Calculated properties

1. Mn2La3Si2N3 [No. 139]: r²SCAN modulus of rigidity 70.7 GPa, Young's modulus 176 GPa, ν 0.24, volumetric mass density 6.22 g/cc, inverse volume compressibility 113 GPa, elastic anisotropy (universal index) 0.47
2. CsGaSe3 [P21/c]: r²SCAN+rVV10 modulus of rigidity 7.2 GPa, Young's modulus 18.7 GPa, ν 0.30, volumetric mass density 4.60 g/cc, inverse volume compressibility 15.2 GPa, elastic anisotropy (universal index) 1.8
3. baghdadite (ZrCa3Si2O9): r²SCAN modulus of rigidity 57.7 GPa, Young's modulus 148 GPa, ν 0.28, volumetric mass density 3.49 g/cc, inverse volume compressibility 113 GPa, elastic anisotropy (universal index) 0.20; vs expt.: density 3.48 g/cm³ (baghdadite, from X-ray cell)
4. CuInZrSe3 [Cmcm]: r²SCAN modulus of rigidity 20.9 GPa, Young's modulus 53.0 GPa, ν 0.27, volumetric mass density 5.98 g/cc, inverse volume compressibility 35.7 GPa, elastic anisotropy (universal index) 3.3